r2SCAN+rVV10 gives a (001)-oriented MgCd<sub>3</sub>Te<sub>4</sub> surface in Amm2 (top layer a half-occupied layer of MgCd, then 2 Te, from the bulk band edges) a surface ionization energy of 5.94 eV. r2SCAN+rVV10 gives a (010)-oriented GaSBr surface in Pmn2<sub>1</sub> a surface ionization energy of 6.88 eV. Measurements on MoO3 (Pnma) find a surface ionisation energy of 9.5 eV. r2SCAN predicts that a (10-1)-oriented MoO<sub>3</sub> surface in Pc (top layer a half-occupied layer of O, then O, from the bulk band edges) has a surface ionization energy of 8.56 eV. HSE06 predicts that a (100)-oriented beta-NaFeO2-type MgSnN<sub>2</sub> surface (top layer MgSnN<sub>2</sub>, then MgSnN<sub>2</sub>, from the bulk band edges) has a surface ionization energy of 5.94 eV. HSE06 gives the (011) surface of NaGe3P3 in Pmc21 (ending in Ge over Na, from the bulk band edges) a surface ionization energy of 4.81 eV. r2SCAN gives a (130)-oriented AgO5PSn surface in C2/c, No. 15 (terminated by 2 O, with 2 O and O beneath, from the bulk band edges) a surface ionization energy of 6.57 eV. LDA predicts that a (010)-oriented Cd<sub>5</sub>S<sub>3</sub>SeTe surface in Imm2 (6.4 Å film) has a surface ionization energy of 5.40 eV. HSE06 predicts that the (011) surface of Y2Se2S in Immm (ending in Se over Y, from the bulk band edges) has a surface ionization energy of 6.20 eV. HSE06 gives a (110)-oriented MnTi<sub>2</sub>O<sub>4</sub> surface in I4<sub>1</sub>/a (top layer O, then Ti<sub>2</sub>O<sub>2</sub>, from the bulk band edges) a surface ionization energy of 4.11 eV. HSE06 gives a (010)-oriented PbCd<sub>2</sub>Se<sub>3</sub> surface in C2/c (18.5 Å film) a surface ionization energy of 4.91 eV. r2SCAN gives a (110)-oriented fergusonite HoNbO<sub>4</sub> surface (top layer HoO, then O, from the bulk band edges) (remark: 4f levels left out) a surface ionization energy of 5.75 eV. HSE06 gives the (100) surface of Cd3Hg2SeTe4 in Imm2 (4.6 Å film) a surface ionization energy of 5.69 eV. HSE06 predicts that a (112)-oriented Cu<sub>4</sub>TiSe<sub>4</sub> surface in I-42m (top layer Ti, then 4 Se, from the bulk band edges) has a surface ionization energy of 4.54 eV. r2SCAN+SOC predicts that a (110)-oriented Tl<sub>2</sub>Pb<sub>2</sub>Se<sub>3</sub> surface in C2/m (12.4 Å film) has a surface ionization energy of 4.71 eV. r2SCAN+rVV10 predicts that a (001)-oriented AsSe<sub>2</sub> surface in C2/m (top layer Se, then Se and As, from the bulk band edges) has a surface ionization energy of 5.17 eV. r2SCAN gives a (110)-oriented chalcopyrite CdGeAs<sub>2</sub> surface a surface ionization energy of 5.23 eV.